{"formula": "W7O17(PO4)2", "sg": "P21/c", "xc": "r2SCAN+U", "E_f [eV per atom]": -2.3}
{"formula": "BaGd2S4", "sg": "Pnma", "xc": "r2SCAN", "E_f [eV per atom]": -2.4}
{"formula": "HfZn2Si", "sg": "P4/mmm", "xc": "r2SCAN", "E_f [eV per atom]": -0.3}
{"formula": "Ti3MoRu2", "sg": "P4/mmm", "xc": "LDA", "remark": "doubtful: it includes the strain energy of another functional's geometry", "E_f [eV per atom]": -0.5}
{"formula": "CaVSi4O10", "sg": "P4/ncc", "xc": "r2SCAN+U", "E_f [eV per atom]": -3.0}
{"formula": "Ti4Pt2O", "sg": "Fd-3m", "xc": "r2SCAN", "E_f [eV per atom]": -1.5}
{"formula": "Ba2MnAuTe2F3", "sg": "C2/m", "xc": "r2SCAN+rVV10", "E_f [eV per atom]": -2.4}
{"formula": "Ge3Nb14N12", "sg": "P-6m2", "xc": "PBEsol", "E_f [eV per atom]": -1.1}
{"formula": "Zr5Co3", "sg": "P6_3/mcm", "xc": "r2SCAN", "E_f [eV per atom]": -0.1}
{"formula": "RbZn4P3", "sg": "R-3m", "xc": "HSE06", "remark": "doubtful: it includes the strain energy of another functional's geometry", "E_f [eV per atom]": -0.4}
{"formula": "stannite Cu2ZnGeSe4", "sg": "I-42m", "xc": "HSE06", "E_f [eV per atom]": -0.5}
{"formula": "CaMg5Sn6", "sg": "Immm", "xc": "r2SCAN", "E_f [eV per atom]": -0.2}